Calculated properties

rhombohedral Ir3Au2 in R-3m by r2SCAN → ρ 20.83 g/cm3, average nearest-neighbor distance 2.731 angstrom, lattice parameter along the a axis 2.786 angstrom, c 34.54 angstrom, mean separation ⟨d⟩ between gold and its 12 closest neighbors 2.818 angstrom
suolunite (Ca2Si2O5(OH)2·H2O) in Fdd2 by r2SCAN → ρ 2.72 g/cm3, E_hull (compound itself excluded from the hull) -1 meV/atom, atomisation energy per atom 5.29 eV/atom [measured: density = 2.683 g/cm³ (suolunite)]